Calculated properties

AgAsF6 (No. 225)
functional: r²SCAN
silver electric field gradient (Vzz): 0.00 ×10²¹ V/m²
arsenic electric field gradient (Vzz): 0.00 ×10²¹ V/m²
fluorine electric field gradient (Vzz): 21.4 ×10²¹ V/m²
EFG asymmetry (F): 0.00

TaP(001) on HfB12(100)
functional: r2SCAN+rVV10
shortest interfacial contact distance: 2.15 Å